MACE-MPA-0 (machine-learned potential) predicts that HfNiGe2Si2 (F222) has a unit cell volume of 371.4 Å³ and a number of formula units Z of 4.